Calculated properties

Crystal & Symmetry & Functional & Remark & Result \\
\hline
cadmium mercury telluride (CdHg2Te3) & Cmc21 & SevenNet-l3i5 (machine-learned potential) & - & volume of the unit cell 884.7 Å³; number of atoms in the cell 24 \\
Li2BaGe & Pmmn & r²SCAN & - & unit cell volume 200.5 Å³; number of formula units Z 2 \\
cubic BaMoO3 & - & r²SCAN & - & volume of the unit cell 66.65 Å³; number of atoms in the cell 5 \\
CsBiSTe & R3m & r²SCAN+SOC & - & cell volume (hexagonal axes) 432.0 Å³; number of atoms in the cell 12; volume per atom 36.00 Å³ \\
Mo5Cr11 intermetallic & Pm & r²SCAN & - & volume of the unit cell 221.0 Å³; number of formula units Z 1 \\
zinc blende SiGe & F-43m & PET-OMAD-S (machine-learned potential) & - & volume of the unit cell 169.6 Å³; number of formula units Z 4 \\
Mg2FeH6 & Fm-3m & MACE-MPA-0 (machine-learned potential) & - & volume of the conventional unit cell (36 atoms) 259.3 Å³ \\
V2NbGa2 intermetallic & P4/mbm & GGA-PBEsol & - & volume of the conventional unit cell (Z = 2) 146.2 Å³ \\
W2O3N2 & Pmmn & r²SCAN & - & unit cell volume 187.3 Å³; number of atoms in the cell 14; volume per atom 13.38 Å³ \\
Cu2CdSiS4 & Pc & HSE & - & cell volume V (Z = 2) 313.1 Å³ \\
tantalum tungsten zirconium carbide (TaWZr2C4) & P2/m & r²SCAN & - & cell volume 93.82 Å³; number of atoms in the cell 8 \\
CoAl & P-6m2 & r²SCAN & - & unit cell volume (Z = 1) 24.19 Å³; volume per atom 12.10 Å³ \\
Hf3Ti2In intermetallic & Cmmm & MS-PBEl & - & volume of the unit cell (Z = 2) 242.1 Å³ \\
VRu2Ga intermetallic & P42/mmc & GGA-PBEsol & - & unit cell volume 212.0 Å³; number of atoms in the cell 16; volume per atom 13.25 Å³ \\
MgAu2Al intermetallic & Fm-3m & HSE & - & unit cell volume 268.4 Å³; number of formula units Z 4 \\
Hf5MoCu2 intermetallic & Fmmm & MACE-MPA-0 (machine-learned potential) & doubtful: it relaxed to a cell whose proportions differ from the given one's by over 8% & cell volume V (32 atoms) 598.5 Å³ \\